Calculated properties

Formula	Symmetry	System	Method	Highest PBEsol+U+V on-site magnetic moment [μ_B]
Fe11O12	P-1	element: Fe	PBEsol+U+V (U and V by linear response)	3.85